formula & space group & method & unit cell volume [Å³] & number of atoms in the cell \\
\hline
Zr8Tc & C2/m & r²SCAN & 799.2 & 36 \\